Simulation summary

Calculations on Mo2Ni5Pt5 [No. 12] with r²SCAN yield an average Bader volume per Mo atom of 12.2 Å^3, an average Bader volume per Ni atom of 10.7 Å^3 and an average Bader volume per Pt atom of 16.5 Å^3.
With r2SCAN+rVV10, we obtain for NbInGa6Sb8 [No. 216] a density ρ of 5.57 g cm⁻³, a decomposition energy (negative if stable) of 171 meV atom⁻¹ and a cohesive energy of 3.19 eV atom⁻¹.
Calculations on CaMgAl3 [No. 119] with r²SCAN yield an optical absorption per unit volume of a small spherical particle in water between 400 and 700 nm of 9.6 μm²/μm³ and an optical absorption per unit volume of a small spherical particle in water between 700 and 1350 nm of 4.8 μm²/μm³.
Calculations on Li2CaAg2P2 [No. 166] ((10-10) plane strained biaxially by -2.4%) with GGA-PBEsol yield a DOS near E_F (about ±0.2 eV) of 0.125 states/eV per atom, a total energy per atom referenced to zero strain of 7.549 meV atom⁻¹ and an average in-plane normal stress (+ tensile, − compressive) of -2.962 GPa.
Calculations on InAl3(BO3)4 [No. 155] with r²SCAN yield a r.m.s. amplitude of thermal vibration of In along the c-axis at T = 298 K of 0.069 Å, a √⟨u_⊥c²⟩ of In at 298 K of 0.066 Å, a r.m.s. amplitude of thermal vibration of Al along the c-axis at T = 298 K of 0.059 Å, a √⟨u_⊥c²⟩ of Al at 298 K of 0.055 Å, a r.m.s. amplitude of thermal vibration of B along the c-axis at T = 298 K of 0.070 Å and a √⟨u_⊥c²⟩ of B at 298 K of 0.057 Å.
Calculations on Y2MnS4 [Cmc21] with r²SCAN yield a magnetization M of 0.00 μB per atom.
With r²SCAN, we obtain for CsTlTe [No. 156] a direction-averaged hole mass m_h (harmonic mean) of 1.198 m_e.
Calculations on TaTiC [No. 160] with SevenNet-l3i5 (machine-learned potential) yield a single-crystal elastic constant C44 of 56.91 GPa, a ν (Hill average) of 0.329, a longitudinal acoustic velocity (polycrystalline average) of 5.054 km/s, a polycrystalline transverse sound velocity of 2.550 km/s and a θ_D from the mean sound velocity of 356.0 K.
With r2SCAN+rVV10, we obtain for amorphous HfSiO4 (remark: a learned potential made the glass) a Cahill-Pohl lower limit to the thermal conductivity at 300 K of 0.85 W/m·K, a high-temperature limit of the Cahill-Pohl minimum thermal conductivity of 0.93 W/m·K, a longitudinal sound velocity of 4.54 km/s and a shear wave velocity of 2.54 km/s.
With r2SCAN + spin-orbit coupling, we obtain for electron transport in Zn2In2S5 [No. 186] (remark: The undoped crystal's own electrons and holes change the coefficient by 10 μV/K or more up to 10¹⁸ per cm³ at 600 K and up to 10¹⁹ at 900 K, and the second set's often at heavier doping and lower temperature too. Those values hang on the gap, and on giving electrons and holes the same relaxation time. r2SCAN usually makes a gap too narrow. HSE06 gives these bands a gap of 0.85 eV) a Seebeck coefficient (1e+18 cm⁻³ doping, 600 K) of -278 μV/K, a Seebeck coefficient (1e+19 cm⁻³ doping, 600 K) of -188 μV/K and a Seebeck coefficient (1e+20 cm⁻³ doping, 600 K) of -58 μV/K.
Calculations on Mg2NiGe2 [No. 12] with r²SCAN yield a volume per atom of 16.8 Å^3/atom.
With r2SCAN+rVV10 shifted to the HSE06 gap, we obtain for Cs3La2DyS6 [C2/m] (remark: 4f levels left out) a direct absorption onset at α = 1 μm⁻¹ of 3.50 eV, a calculated absorption onset relative to the band gap of 0.29 eV, a direct absorption onset at α = 10 μm⁻¹ of 3.70 eV, a coefficient of direct absorption for 589 nm light of 0.00 per μm and an ideal solar cell efficiency for a 0.5 μm thick absorber with direct absorption only of 1.2 %.
With Tersoff (force field), we obtain for 21R-carborundum ([1-100] axis strained by +3.6%, remaining dimensions unchanged) a total energy per atom referenced to zero strain of 19.48 meV atom⁻¹ and a longitudinal stress in uniaxial tension (+) or compression (−) of 16.37 GPa.
With r²SCAN, we obtain for NaHgIn [No. 187] a Hg 5d orbital occupancy per atom of 9.9, a normalized first moment of the occupied Hg 5d projected density of states about E_F of -7.65 eV, an In 5s orbital occupancy per atom of 1.5, a normalized first moment of the occupied In 5s projected density of states about E_F of -5.30 eV, an In 5p orbital occupancy per atom of 2.7 and a normalized first moment of the occupied In 5p projected density of states about E_F of -2.30 eV.
With r2SCAN shifted to the HSE06 gap, we obtain for Ba2Ta6O15(SeO3)2 [No. 12] a long-wavelength refractive index of 2.00, a high-frequency dielectric constant of 4.01, a real refractive index (589 nm) of 2.05, a long-wavelength birefringence of 0.092, a birefringence (λ = 589 nm) of 0.103 and an Abbe no. of 30.
With r2SCAN+SOC, we obtain for Au2Ge2BiSb [No. 6] (under uniaxial strain of +0.5% in the [001] direction) a volume per atom of 23.0 Å^3/atom.
With r²SCAN, we obtain for InN (indium(III) nitride) [No. 216] ((001) plane strained biaxially by -1.6%) a softest optical mode frequency at q = 0 (negative if unstable) of 459.3 cm^-1.
With r²SCAN, we obtain for Ba2TbReO6 [Fm-3m] (remark: 4f moments left out) a normalized volume derivative of the magnetic moment, (V/M)(dM/dV) of 0.39 and a K of 155 GPa.
With r²SCAN, we obtain for CrO (chromium monoxide) [No. 66] a Curie–Weiss temperature of -581 K.
With r²SCAN, we obtain for Rb2InPuO6 [No. 225] a valence-band separation E_v1 − E_v2 within the VBM spin channel of 0.00 eV.
With CHGNet 0.3.0+D3(BJ) (machine-learned potential), we obtain for RbKZnSn [No. 11] ((001) plane strained biaxially by +1.2%) (remark: doubtful: it relaxed to a cell whose proportions differ from the given one's by over 8%) a softest optical mode frequency at q = 0 (negative if unstable) of -66.41 cm^-1.
Calculations on Ga4AlN4As [No. 44] with LDA yield a formation energy of -0.81 eV atom⁻¹.
With rMS-RPBEl, we obtain for C10H6B2F4N4 [C2/m] (at 4 GPa) a calculated energy gap of 3.73 eV.
With r2SCAN+rVV10 with HSE06 band edges, we obtain for interstitial H in Zn2TeSe [P3m1] (in the growth that favours it most) a ΔE_f(q = +1) with the Fermi energy at the VBM of 1.46 eV and a ΔE_f(q = -1) with the Fermi energy at the VBM of 2.94 eV.